Simulation summary

| compound | symmetry | theory | calculated minimum direct energy gap [eV] |
|---|---|---|---|
| MgNi4O8 | No. 166 | HSE06 | 2.52 |
| Cu4ZnS3 | No. 119 | HSE06 | 0.90 |